Al₂Zn₂Cu₇ (Imm2) was studied in r²SCAN, where its interband ε2 (3 eV) equals 13 and its interband ε2 (5 eV) equals 5.8.